{"compound": "NiSi", "space_group": "P4/nmm", "method": "OFR2", "unit-cell volume [Å³]": 45.48, "number of formula units Z": 2}
{"compound": "Mo4TaW", "space_group": "Cmmm, no. 65", "method": "EAM (force field)", "unit-cell volume [Å³]": 192.4, "number of atoms in the cell": 12, "volume per atom [Å³]": 16.03}
{"compound": "GST (Ge2Sb2Te5)", "space_group": "Cm, no. 8", "method": "DFT-r2SCAN", "unit-cell volume (Z = 2) [Å³]": 573.2}
{"compound": "Ga2CaSi2O8", "space_group": "P-1, no. 2", "method": "r2SCAN+rVV10", "unit-cell volume (Z = 4) [Å³]": 680.7}
{"compound": "V2HfBaO8", "space_group": "P-3m1, no. 164", "method": "PET-MAD-S 1.6 (machine-learned potential)", "unit-cell volume (12 atoms) [Å³]": 199.7}
{"compound": "gallium(II) sulfide (GaS)", "space_group": "R-3m, no. 166", "method": "r2SCAN+rVV10", "unit-cell volume (hexagonal axes) [Å³]": 259.3, "number of formula units Z": 6, "volume per atom [Å³]": 21.61}
{"compound": "rock-salt germanium selenide", "space_group": "Fm-3m, no. 225", "method": "MS2", "unit-cell volume (8 atoms) [Å³]": 172.9}
{"compound": "Bi2In4Ca", "space_group": "C2/m, no. 12", "method": "DFT-HSE06", "unit-cell volume [Å³]": 397.3, "number of atoms in the cell": 14}
{"compound": "CsCl-type ZnAu", "method": "MS2", "unit-cell volume (2 atoms) [Å³]": 30.53}
{"compound": "Co2ClF3", "space_group": "C2/m, no. 12", "method": "r2SCAN+U+rVV10", "unit-cell volume (Z = 4) [Å³]": 357.6, "volume per atom [Å³]": 14.90}
{"compound": "Ba12Sr4Ca7Mo8O48B", "space_group": "P1, no. 1", "method": "DFT-HSE06", "unit-cell volume (80 atoms) [Å³]": 1167}
{"compound": "AuPt6V", "space_group": "P4/mmm, no. 123", "method": "DFT-r2SCAN", "unit-cell volume (8 atoms) [Å³]": 121.8, "volume per atom [Å³]": 15.23}